Sr2InNbO6 (P21/c, monoclinic) | r²SCANh | volume of the unit cell 266.4 Å³ | number of formula units Z 2
Y3SbTe2 (Immm, orthorhombic) | DFT (PBEsol) | unit cell volume (12 atoms) 339.7 Å³
Zr2Co2SnTe (R3m, rhombohedral) | r²SCAN+rVV10 | cell volume (hexagonal axes, Z = 3) 333.4 Å³
vanadium trifluoride (R-3c, rhombohedral) | DFT (PBEsol) | conventional cell volume (hexagonal axes) 301.5 Å³ | number of formula units Z 6
double perovskite Cs2AgAsCl6 (Fm-3m) | DFT (PBEsol) | volume of the unit cell 1089 Å³ | number of atoms in the cell 40 | volume per atom 27.23 Å³
AuBiS2 (R-3m) | HSE06 hybrid DFT | volume of the unit cell (hexagonal axes) 344.7 Å³ | number of atoms in the cell 12 | volume per atom 28.72 Å³
V3MnO8 (Cm, monoclinic) | PET-OMat-S (machine-learned potential) | unit cell volume (24 atoms) 291.6 Å³
zinc-blende CdTe (F-43m) | PET-OMat-S (machine-learned potential) | conventional cell volume 291.1 Å³ | number of formula units Z 4 | volume per atom 36.38 Å³
stishovite (silicon dioxide) (P42/mnm, tetragonal) | DFT-LDA | cell volume (6 atoms) 46.13 Å³ | volume per atom 7.689 Å³
KBrO3 (R3m) | r2SCAN meta-GGA | volume of the unit cell (hexagonal axes, 15 atoms) 253.9 Å³
CdZn3Se2Te2 (Cm, monoclinic) | r²SCAN+D3(BJ) | unit cell volume (16 atoms) 426.6 Å³
Be2BiI (P3m1, trigonal) | PBE+D3(BJ) | cell volume V 100.6 Å³ | number of formula units Z 1 | volume per atom 25.15 Å³
InAlO3 (I4/mcm, tetragonal) | MACE-MPA-0 (machine-learned potential) | volume of the unit cell 204.4 Å³ | number of formula units Z 4
Ba2Ge5Si3O18 (P-6, hexagonal) | HSE06 hybrid DFT | unit cell volume (28 atoms) 379.1 Å³
Ag3Cu3Pt (Cmcm) | r2SCAN meta-GGA | unit-cell volume 407.4 Å³ | number of atoms in the cell 28
Y2Na2S2TeSe (Amm2, orthorhombic) | r²SCAN-L | cell volume 396.9 Å³ | number of formula units Z 2 | volume per atom 24.81 Å³